{"formula": "MnTa2O6 (manganese tantalate)", "sg": "P4_2/mnm", "xc": "PW91+U", "remark": "other calculations of this phase find no net moment", "net moment per formula unit [μB]": 5.00}
{"formula": "Al2EuPt2", "sg": "P-3m1", "xc": "r²SCAN", "magnetic moment per formula unit [μB]": 0.00}
{"formula": "Be2H5K", "sg": "P321", "xc": "r²SCAN", "total magnetization per formula unit [μ_B]": 0.00}
{"formula": "As2InK2Li", "sg": "Cmce", "xc": "r2SCAN+rVV10", "magnetic moment per formula unit [μB]": 0.00}